non-crystalline SiO$_x$N$_y$ (O:N = 31:69) | r2SCAN+rVV10 (remark: a learned potential made the glass) | electronic dielectric constant: 3.43 | total static dielectric constant: 6.78
amorphous Hf71Si29 oxynitride with 43% N | r2SCAN+rVV10 (remark: a learned potential made the glass) | electronic dielectric constant: 4.96 | total static dielectric constant: 18.1
non-crystalline Si$_{0.62}$Ca$_{0.23}$B$_{0.15}$O$_{1.695}$ | r2SCAN+rVV10 (remark: a learned potential made the glass) | electronic dielectric constant: 2.39 | total static dielectric constant: 6.36
non-crystalline In$_{0.3}$Zn$_{0.29}$Sn$_{0.27}$Ge$_{0.14}$O$_{1.56}$ | r2SCAN+rVV10 (remark: a learned potential made the glass) | electronic dielectric constant: 4.14 | total static dielectric constant: 14.5
non-crystalline Zn$_{0.51}$Sn$_{0.28}$Ga$_{0.21}$O$_{1.385}$ | r2SCAN+rVV10 (remark: a learned potential made the glass) | electronic dielectric constant: 4.09 | total static dielectric constant: 13.9